First-principles data

Q: What does r²SCAN with HSE06 band edges give for antimony at the germanium position (SbGe) in Cu₂SrGeS₄ (P3₂21, No. 154) (at the chemical potential limit most favorable to the defect)?
A: The formation energy with Fermi level in mid gap is 1.55 eV.

Q: What does r²SCAN with HSE06 band edges give for P on Si's site in Ba2Si3O8 (P21/c) (site 4e at 0.15 0.18 0.39, in the growth that favours it most) (remark: further charges may be stable)?
A: The formation energy with Fermi level in mid gap is 0.15 eV.

Q: What does r²SCAN+rVV10 with HSE06 band edges give for bismuth at the lead position (BiPb) in rock-salt PbSe (at the chemical potential limit most favorable to the defect) (remark: further charges may be stable)?
A: The formation energy with Fermi level in mid gap is -0.01 eV.

Q: What does r²SCAN+rVV10 with HSE06 band edges give for Sn on In's site in ZnInAsTe (R3m) (in the growth that favours it most)?
A: The formation energy with Fermi level in mid gap is 0.06 eV.

Q: What does r²SCAN with HSE06 band edges give for an oxygen self-interstitial (Oᵢ) in pseudowollastonite-type BaGeO₃ (at the chemical potential limit most favorable to the defect)?
A: The formation energy with Fermi level in mid gap is 2.24 eV.

Task: estimate the r²SCAN with HSE06 band edges result for an oxygen vacancy (VO) in BaAl₄O₇ (barium aluminum oxide) (Pnma, No. 62) (Wyckoff position 8d at (0.11, 0.61, 0.65), chemical potential limit that minimizes the defect formation energy) (remark: further charges may be stable).
Answer: formation energy with Fermi level in mid gap -1.05 eV

Q: What does r²SCAN with HSE06 band edges give for antisite silicon on the nitrogen sublattice (SiN) in α-Si₃N₄ (Wyck. 2a, frac. coords. 0 0 0.29, most defect-favoring growth limit) (remark: further charges may be stable)?
A: The formation energy with Fermi level in mid gap is 5.27 eV.

Task: estimate the r²SCAN+rVV10 with HSE06 band edges result for interstitial F in PtOF2 (Pca21) (in equilibrium with the phases into which the crystal would decompose).
Answer: formation energy with Fermi level in mid gap 3.13 eV